{"compound": "LaBi₂Sb₂", "space_group": "Cmcm", "method": "r²SCAN+rVV10", "average atomic basin volume of lanthanum from Bader analysis [Å³]": 23.8, "average atomic basin volume of bismuth from Bader analysis [Å³]": 33.1, "average atomic basin volume of antimony from Bader analysis [Å³]": 33.8}
{"compound": "Ba3YRhO6", "space_group": "R-3c", "method": "DFT (r2SCAN)", "average atomic basin volume of barium from Bader analysis [Å³]": 22.9, "average atomic basin volume of yttrium from Bader analysis [Å³]": 13.0, "average atomic basin volume of rhodium from Bader analysis [Å³]": 11.9, "average atomic basin volume of oxygen from Bader analysis [Å³]": 13.9}
{"compound": "Cu2NbV3(PO4)6", "space_group": "P1", "method": "r²SCAN+U", "average atomic basin volume of copper from Bader analysis [Å³]": 13.6, "average atomic basin volume of niobium from Bader analysis [Å³]": 8.8, "average atomic basin volume of vanadium from Bader analysis [Å³]": 7.6, "average atomic basin volume of phosphorus from Bader analysis [Å³]": 2.8, "average atomic basin volume of oxygen from Bader analysis [Å³]": 15.5}
{"compound": "LaRhPO", "space_group": "P4/nmm", "method": "DFT (r2SCAN)", "average atomic basin volume of lanthanum from Bader analysis [Å³]": 19.4, "average atomic basin volume of rhodium from Bader analysis [Å³]": 17.3, "average atomic basin volume of phosphorus from Bader analysis [Å³]": 19.9, "average atomic basin volume of oxygen from Bader analysis [Å³]": 13.3}
{"compound": "CaLaPd₅As₂", "space_group": "P4/mmm", "method": "DFT (r2SCAN)", "average atomic basin volume of calcium from Bader analysis [Å³]": 11.9, "average atomic basin volume of lanthanum from Bader analysis [Å³]": 21.0, "average atomic basin volume of palladium from Bader analysis [Å³]": 19.4, "average atomic basin volume of arsenic from Bader analysis [Å³]": 18.2}
{"compound": "CsNaMoS₄", "space_group": "P2₁/m", "method": "r²SCAN+rVV10", "average atomic basin volume of cesium from Bader analysis [Å³]": 37.6, "average atomic basin volume of sodium from Bader analysis [Å³]": 9.9, "average atomic basin volume of molybdenum from Bader analysis [Å³]": 14.2, "average atomic basin volume of sulfur from Bader analysis [Å³]": 34.1}
{"compound": "CsRb6KO", "space_group": "P1", "method": "DFT (r2SCAN)", "average atomic basin volume of cesium from Bader analysis [Å³]": 85.1, "average atomic basin volume of rubidium from Bader analysis [Å³]": 64.8, "average atomic basin volume of potassium from Bader analysis [Å³]": 158.4, "average atomic basin volume of oxygen from Bader analysis [Å³]": 23.2}
{"compound": "Pt₂Te", "space_group": "Cmcm", "method": "r²SCAN+rVV10", "average atomic basin volume of platinum from Bader analysis [Å³]": 17.9, "average atomic basin volume of tellurium from Bader analysis [Å³]": 26.3}
{"compound": "Ni₁₆GeP₅", "space_group": "P1̄", "method": "DFT (r2SCAN)", "average atomic basin volume of nickel from Bader analysis [Å³]": 10.1, "average atomic basin volume of germanium from Bader analysis [Å³]": 12.4, "average atomic basin volume of phosphorus from Bader analysis [Å³]": 12.2}
{"compound": "Pd₃AuO₆", "space_group": "Cmmm", "method": "DFT (r2SCAN)", "average atomic basin volume of palladium from Bader analysis [Å³]": 13.0, "average atomic basin volume of gold from Bader analysis [Å³]": 15.6, "average atomic basin volume of oxygen from Bader analysis [Å³]": 10.3}
{"compound": "BaPdCuAl5", "space_group": "Imm2", "method": "DFT (r2SCAN)", "average atomic basin volume of barium from Bader analysis [Å³]": 25.5, "average atomic basin volume of palladium from Bader analysis [Å³]": 33.6, "average atomic basin volume of copper from Bader analysis [Å³]": 26.5, "average atomic basin volume of aluminum from Bader analysis [Å³]": 13.7}
{"compound": "Sc₄CoRh₃", "space_group": "P4/mmm", "method": "DFT (r2SCAN)", "average atomic basin volume of scandium from Bader analysis [Å³]": 10.2, "average atomic basin volume of cobalt from Bader analysis [Å³]": 20.2, "average atomic basin volume of rhodium from Bader analysis [Å³]": 23.0}
{"compound": "LaYTe₃", "space_group": "Cmcm", "method": "r²SCAN+rVV10", "average atomic basin volume of lanthanum from Bader analysis [Å³]": 23.6, "average atomic basin volume of yttrium from Bader analysis [Å³]": 16.2, "average atomic basin volume of tellurium from Bader analysis [Å³]": 42.8}
{"compound": "Sc₄MnPt₅", "space_group": "P4/mmm", "method": "DFT (r2SCAN)", "average atomic basin volume of scandium from Bader analysis [Å³]": 10.0, "average atomic basin volume of manganese from Bader analysis [Å³]": 10.9, "average atomic basin volume of platinum from Bader analysis [Å³]": 24.2}
{"compound": "Rb₂SnTe₂", "space_group": "Cmc2₁", "method": "r²SCAN+rVV10", "average atomic basin volume of rubidium from Bader analysis [Å³]": 30.3, "average atomic basin volume of tin from Bader analysis [Å³]": 35.4, "average atomic basin volume of tellurium from Bader analysis [Å³]": 55.4}
{"compound": "CsZnCrCl₆", "space_group": "P312", "method": "r²SCAN+U+rVV10", "average atomic basin volume of cesium from Bader analysis [Å³]": 38.4, "average atomic basin volume of zinc from Bader analysis [Å³]": 10.2, "average atomic basin volume of chromium from Bader analysis [Å³]": 9.1, "average atomic basin volume of chlorine from Bader analysis [Å³]": 29.4}
{"compound": "SrCm₂O₄", "space_group": "Cmcm", "method": "DFT (r2SCAN)", "average atomic basin volume of strontium from Bader analysis [Å³]": 16.9, "⟨V_Bader⟩(Cm) [Å³]": 17.5, "average atomic basin volume of oxygen from Bader analysis [Å³]": 15.3}
{"compound": "LiBa₂Cu₃O₆", "space_group": "Fmmm", "method": "DFT (r2SCAN)", "average atomic basin volume of lithium from Bader analysis [Å³]": 3.4, "average atomic basin volume of barium from Bader analysis [Å³]": 23.2, "average atomic basin volume of copper from Bader analysis [Å³]": 11.1, "average atomic basin volume of oxygen from Bader analysis [Å³]": 13.7}
{"compound": "Tl₂FeCl₄", "space_group": "P2₁", "method": "r²SCAN+U+rVV10", "average atomic basin volume of thallium from Bader analysis [Å³]": 30.8, "average atomic basin volume of iron from Bader analysis [Å³]": 12.8, "average atomic basin volume of chlorine from Bader analysis [Å³]": 30.9}
{"compound": "La₃AuIn₃", "space_group": "C2/m", "method": "DFT (r2SCAN)", "average atomic basin volume of lanthanum from Bader analysis [Å³]": 26.4, "average atomic basin volume of gold from Bader analysis [Å³]": 30.5, "average atomic basin volume of indium from Bader analysis [Å³]": 33.3}
{"compound": "Sr₃P₄", "space_group": "Fdd2", "method": "r²SCAN+rVV10", "average atomic basin volume of strontium from Bader analysis [Å³]": 19.4, "average atomic basin volume of phosphorus from Bader analysis [Å³]": 30.5}
{"compound": "K₃AsO₃S", "space_group": "R3c", "method": "DFT (r2SCAN)", "average atomic basin volume of potassium from Bader analysis [Å³]": 21.2, "average atomic basin volume of arsenic from Bader analysis [Å³]": 9.6, "average atomic basin volume of oxygen from Bader analysis [Å³]": 19.1, "average atomic basin volume of sulfur from Bader analysis [Å³]": 39.0}
{"compound": "La8SiP3Cl4", "space_group": "R-3m", "method": "r²SCAN+rVV10", "average atomic basin volume of lanthanum from Bader analysis [Å³]": 24.3, "average atomic basin volume of silicon from Bader analysis [Å³]": 33.8, "average atomic basin volume of phosphorus from Bader analysis [Å³]": 31.2, "average atomic basin volume of chlorine from Bader analysis [Å³]": 27.7}
{"compound": "Lu₆WO₁₂", "space_group": "R3̄", "method": "DFT (r2SCAN)", "average atomic basin volume of lutetium from Bader analysis [Å³]": 11.8, "average atomic basin volume of tungsten from Bader analysis [Å³]": 8.7, "average atomic basin volume of oxygen from Bader analysis [Å³]": 13.6}
{"compound": "Nb₆MoZn", "space_group": "I4/mmm", "method": "DFT (r2SCAN)", "average atomic basin volume of niobium from Bader analysis [Å³]": 17.1, "average atomic basin volume of molybdenum from Bader analysis [Å³]": 20.0, "average atomic basin volume of zinc from Bader analysis [Å³]": 15.7}
{"compound": "La₂Ag₃InAl₄", "space_group": "P4̄m2", "method": "DFT (r2SCAN)", "average atomic basin volume of lanthanum from Bader analysis [Å³]": 23.8, "average atomic basin volume of silver from Bader analysis [Å³]": 28.7, "average atomic basin volume of indium from Bader analysis [Å³]": 27.3, "average atomic basin volume of aluminum from Bader analysis [Å³]": 14.4}
{"compound": "C₈H₂Mn₂O₆", "space_group": "R3̄", "method": "r²SCAN+rVV10", "average atomic basin volume of manganese from Bader analysis [Å³]": 12.5, "average atomic basin volume of hydrogen from Bader analysis [Å³]": 6.2, "average atomic basin volume of carbon from Bader analysis [Å³]": 9.1, "average atomic basin volume of oxygen from Bader analysis [Å³]": 15.3}
{"compound": "C₂₈H₂₈N₂O₄", "space_group": "P1̄", "method": "r²SCAN+rVV10", "average atomic basin volume of carbon from Bader analysis [Å³]": 9.7, "average atomic basin volume of hydrogen from Bader analysis [Å³]": 6.3, "average atomic basin volume of oxygen from Bader analysis [Å³]": 14.7, "average atomic basin volume of nitrogen from Bader analysis [Å³]": 12.8}
{"compound": "Rb₂SrSn₂Te₄", "space_group": "C2/m", "method": "r²SCAN+rVV10", "average atomic basin volume of rubidium from Bader analysis [Å³]": 29.5, "average atomic basin volume of strontium from Bader analysis [Å³]": 20.5, "average atomic basin volume of tin from Bader analysis [Å³]": 28.1, "average atomic basin volume of tellurium from Bader analysis [Å³]": 51.1}
{"compound": "ScMg₂Cu₃", "space_group": "P4/mmm", "method": "DFT (r2SCAN)", "average atomic basin volume of scandium from Bader analysis [Å³]": 11.3, "average atomic basin volume of magnesium from Bader analysis [Å³]": 6.0, "average atomic basin volume of copper from Bader analysis [Å³]": 24.0}
{"compound": "Y₃Pt₂Zn₃", "space_group": "P6̄2m", "method": "DFT (r2SCAN)", "average atomic basin volume of yttrium from Bader analysis [Å³]": 15.5, "average atomic basin volume of platinum from Bader analysis [Å³]": 27.6, "average atomic basin volume of zinc from Bader analysis [Å³]": 22.1}
{"compound": "AgNi₃O₂F₆", "space_group": "P3̄m1", "method": "r²SCAN+U", "average atomic basin volume of silver from Bader analysis [Å³]": 17.1, "average atomic basin volume of nickel from Bader analysis [Å³]": 7.8, "average atomic basin volume of oxygen from Bader analysis [Å³]": 14.2, "average atomic basin volume of fluorine from Bader analysis [Å³]": 13.3}